- Sr2FeCoN4 in Cmc21, no. 36: PBEsol+DMFT Sommerfeld constant 12.136 mJ/(mol K²)
- Fe5S6 in P-31c, no. 163: PBEsol+DMFT Sommerfeld constant 33.40 mJ/(mol K²)
- W3Rh in Pm-3m, no. 221: PBEsol+DMFT Sommerfeld constant 9.652 mJ/(mol K²)
- V3In in Pm-3n, no. 223, under 6 GPa: PBEsol+DMFT Sommerfeld constant 32.284 mJ/(mol K²)